Calculated properties

| crystal | symmetry | system | functional | result |
|---|---|---|---|---|
| CaMg$_5$Bi$_3$ | P-3m1, #164 | - | PET-MAD, harmonic, on a structure that the potential relaxed and DFT didn't | ratio of the lowest phonon gap's upper edge to its lower (1 if there is no gap) by a learned potential 1; zero-point energy by a learned potential 26.5 meV per atom; vibrational entropy at 298 K by a learned potential 352.8 J/(mol K) |
| CaScOsO$_6$ | P-31c, #163 | - | r²SCAN | energy above hull 42 meV/atom; cohesive energy 5.81 eV/atom; states at Fermi level 0.33 per eV per atom; unenhanced Sommerfeld coefficient 6.93 mJ/(mol K²); density 5.25 g/cm³; formation energy with spin-orbit coupling -2.337 eV/atom |
| YCuNiP$_2$ | I-4m2, #119 | same cell size and shape as CaCuNiP$_2$ | PBEsol+DMFT | electronic heat capacity coefficient γ 6.145 mJ/(mol K²) |
| ordered Na$_{0.5}$Li$_{0.5}$BNH$_5$ | P-1, #2 | - | r²SCAN | isochoric heat capacity (50 K) 14.4 J/(mol K); isochoric heat capacity (100 K) 36.8 J/(mol K); isochoric heat capacity (200 K) 64.0 J/(mol K); isochoric heat capacity (298 K) 83.2 J/(mol K); isochoric heat capacity (600 K) 125.6 J/(mol K); isochoric heat capacity (1000 K) 155.2 J/(mol K) |
| Mg$_3$Co$_2$Ga$_7$ | C2/c, #15 | - | r²SCAN | energy above hull 0.0 meV/atom; cohesive energy 3.08 eV/atom; states at Fermi level 0.39 per eV per atom; unenhanced Sommerfeld coefficient 11.0 mJ/(mol K²); density 5.79 g/cm³ |
| Al3AsSe3 | Cm | - | r²SCAN+rVV10 | vibrational entropy (50 K) 25.2 J/(mol K); vibrational entropy (100 K) 72.1 J/(mol K); vibrational entropy (200 K) 151.2 J/(mol K); vibrational entropy (298 K) 210.7 J/(mol K); vibrational entropy (600 K) 324.8 J/(mol K); vibrational entropy (1000 K) 412.3 J/(mol K) |
| Ba$_4$InIrO$_8$ | Cmmm, #65 | - | r²SCAN | vibrational entropy (50 K) 38 J/(mol K); vibrational entropy (100 K) 123 J/(mol K); vibrational entropy (200 K) 273 J/(mol K); vibrational entropy (298 K) 385 J/(mol K); vibrational entropy (600 K) 608 J/(mol K); vibrational entropy (1000 K) 781 J/(mol K) |
| Nd$_4$MnOSe$_6$ | P6$_3$mc, #186 | - | r²SCAN | isochoric heat capacity (50 K) 118 J/(mol K); isochoric heat capacity (100 K) 214 J/(mol K); isochoric heat capacity (200 K) 269 J/(mol K); isochoric heat capacity (298 K) 284 J/(mol K); isochoric heat capacity (600 K) 295 J/(mol K); isochoric heat capacity (1000 K) 298 J/(mol K) |